First-principles data

Crystal  Space group  Method  Remark  Formation energy per atom [eV per atom]
N1 Sc2 Zn1 Zr1  P4/mmm  LDA  doubtful: it includes the strain energy of another functional's geometry  -1.11
ScGaSn2  P4/mmm  r2SCAN  -  -0.29
ordered Cd<sub>0.8</sub>Zn<sub>0.2</sub>S<sub>0.8</sub>Te<sub>0.2</sub>  Imm2  PBEsol  -  -0.59
GaSbSe  Cm  TM  doubtful: it includes the strain energy of another functional's geometry  -0.34